* orthorhombic Fe2CuZn [No. 35]: r2SCAN meta-GGA energy above hull 67 meV/atom, cohesive energy 3.66 eV/atom, states at Fermi level 0.39 per eV per atom, unenhanced Sommerfeld coefficient 3.64 mJ/(mol K²), density 8.20 g/cm³
* tetragonal BaLaTi2O6 [No. 123]: r2SCAN+U energy above hull 3 meV/atom, states at Fermi level 0.19 per eV per atom, unenhanced Sommerfeld coefficient 4.5 mJ/(mol K²), density 6.20 g/cm³
* Sr2Au4SnGe3 [P-4m2]: r2SCAN meta-GGA energy above hull 9 meV/atom, cohesive energy 3.74 eV/atom, states at Fermi level 0.35 per eV per atom, unenhanced Sommerfeld coefficient 8.2 mJ/(mol K²), density 9.64 g/cm³, formation energy with spin-orbit coupling -0.541 eV/atom
* hexagonal dihafnium sulfide (Hf2S) [No. 194]: r2SCAN meta-GGA volume at 300 K 19.51 Å³/atom, density at 300 K 11.04 g/cm³, static bulk modulus 138 GPa, bulk modulus at 0 K 137 GPa, bulk modulus at 300 K 135 GPa, heat capacity at constant pressure at 300 K 71.1 J/(mol K); vs observed: density 11 g/cm³ (x-ray)
* monoclinic CoAg3Cu2 [No. 12]: PBEsol+DMFT electronic heat capacity coefficient γ 86.76 mJ/(mol K²)
* NaNiMnSe3 [P21/m]: r2SCAN meta-GGA energy above hull 72 meV/atom, cohesive energy 3.50 eV/atom, states at Fermi level 0.38 per eV per atom, unenhanced Sommerfeld coefficient 5.34 mJ/(mol K²), density 4.91 g/cm³
* Pt-substituted Ag3Sn (7 of 18 Ag sites): r2SCAN meta-GGA (remark: it fails the test of stability) volume change on forming from the elements -6.23 %, heat of formation -0.193 eV/atom, energy above competing phases 0.15 eV/atom
* Sc2MoRh5B2 [P4/mbm]: r2SCAN meta-GGA energy above hull 103 meV/atom, cohesive energy 6.01 eV/atom, states at Fermi level 0.62 per eV per atom, unenhanced Sommerfeld coefficient 14.7 mJ/(mol K²), density 8.85 g/cm³
* hexagonal Cr3GaC2 [No. 194]: PBEsol+DMFT electronic heat capacity coefficient γ 22.230 mJ/(mol K²)
* tetragonal MgAu5Ge [No. 123]: r2SCAN meta-GGA energy above hull 62 meV/atom, cohesive energy 3.42 eV/atom, states at Fermi level 0.33 per eV per atom, unenhanced Sommerfeld coefficient 5.53 mJ/(mol K²), density 14.11 g/cm³, formation energy with spin-orbit coupling -0.182 eV/atom
* CaCu2Ga [P63/mmc], element: Ga: r2SCAN, harmonic, at constant volume harmonic heat capacity at 298 K by r2SCAN 95.2 J/(mol K)
* orthorhombic Al5P3As2 [No. 44]: DFT (PBEsol) lowest optical phonon at the zone centre (negative if imaginary) 78.43 cm⁻¹, mean electronic relative permittivity 8.814, mean linear thermal expansion coefficient at 300 K 2.834 10⁻⁶/K, mean Grüneisen parameter at 300 K 0.417, heat capacity at constant pressure at 300 K 212.5 J/(mol K), entropy at 298.15 K 241.5 J/(mol K)